Computed values

r2SCAN, quasi-harmonic to first order, at constant pressure, with the electrons' part, if any gives MgHfO3 (space group R3c) a heat capacity at constant pressure at 300 K (r2SCAN) of 96.0 J/(mol K).